[r2SCAN+rVV10] C5H16N2O11S2U (P-1): energy above hull (E_hull) = 111 meV per atom, cohesive energy (E_coh) = 4.46 eV atom⁻¹, density ρ = 2.99 g cm⁻³, ΔHf (incl. SOC) = -0.974 eV atom⁻¹
[r2SCAN+rVV10 and r2SCAN] Bi2TeSe2 (R3m): elastic stiffness C11 = 81.0 GPa, elastic stiffness C12 = 22.4 GPa, elastic stiffness C13 = 19.1 GPa, elastic stiffness C33 = 34.5 GPa, elastic stiffness C44 = 17.5 GPa, elastic stiffness C14 = -9.1 GPa
[DFT (r2SCAN)] Fe4Zn5 (I4/mmm): ħω_p (intraband, unscreened) = 6.54 eV, lowest bare plasma energy over all polarisations = 6.32 eV, lowest plasmon energy = 14.29 eV, plasmonic figure of merit −ε′/ε″ at 633 nm = 0.30, solar energy absorption of an opaque layer = 35 %, luminous transmittance T_lum for a 10 nm thin film = 28 %
[DFT (r2SCAN)] Y2NiPt3In2 (P3m1): ħω_p (intraband, unscreened) = 4.47 eV, lowest bare plasma energy over all polarisations = 3.69 eV, lowest plasmon energy = 12.51 eV, plasmonic figure of merit −ε′/ε″ at 633 nm = 0.49, solar energy absorption of an opaque layer = 39 %, luminous transmittance T_lum for a 10 nm thin film = 35 %
[DFT (r2SCAN)] Ti2Co2Ir2GaAl (P-4m2): elastic stiffness C11 = 362 GPa, elastic stiffness C12 = 99.5 GPa, elastic stiffness C13 = 167 GPa, elastic stiffness C33 = 293 GPa, elastic stiffness C44 = 130 GPa, elastic stiffness C66 = 65.1 GPa
[DFT (r2SCAN)] Hf3Ni2Pd2As4 (Pm): DOS(EF) (with SOC) = 0.08 per eV per atom
[DFT (r2SCAN)] DyBi2O4Cl (P4/mmm), for T = 300 K: median group velocity of heat-carrying phonons along the direction of lowest thermal conductivity = 1.2 km/s, median relaxation time of heat-carrying phonons along the lowest-κ direction = 25 ps
[r2SCAN + SOC] Na2CoO3 (C2/m): μ_orb of Co (spins ∥ [1 0 −0.53]) = -0.004 μB, m_orb(Co) for M ∥ b = 0.042 μB
[DFT (r2SCAN)] Sc4PdGaAl2 (R-3m): interband part of Im ε(ω) at a photon energy of 3 eV = 14, interband part of Im ε(ω) at a photon energy of 5 eV = 9.2
[Boltzmann equation in PET-MAD, on a structure that the potential relaxed and DFT didn't] Cu3Hg2Ga3Sn4Te16 (P-4), temperature: 300: relative weight of the Wigner coherence term in κ_lat at 300 K (BTE with an ML interatomic potential) = 5.68 %, proportion of heat-carrying phonon scattering due to 4-phonon interactions at 300 K (Peierls-Boltzmann equation, machine-learning force field) = 14.6 %, phonon mean free path at 50% cumulative lattice thermal conductivity at 300 K (BTE, machine-learning potential) = 59.6 nm, 300 K lattice thermal conductivity (LTC) along a from the Peierls–Boltzmann equation using a machine-learned potential = 1.34 W/(m·K), bb component of the lattice thermal conductivity tensor at 300 K (BTE with MLIP force constants) = 1.34 W/(m·K), c-axis phonon thermal conductivity κph at T = 300 K (Boltzmann transport equation, MLFF) = 1.69 W/(m·K)
[DFT (r2SCAN)] KSmP2S6 (P21): dNN(P–S) = 1.97 Å, dNN(Sm–S) = 2.91 Å, dNN(K–S) = 3.20 Å
[r2SCAN+rVV10] 1T-ZrTe2 (P-3m1): lattice vibrational free energy at 50 K = 20 meV per atom, lattice vibrational free energy at 100 K = 14 meV per atom, lattice vibrational free energy at 200 K = -13 meV per atom, lattice vibrational free energy at 298 K = -51 meV per atom, lattice vibrational free energy at 600 K = -213 meV per atom, lattice vibrational free energy at 1000 K = -487 meV per atom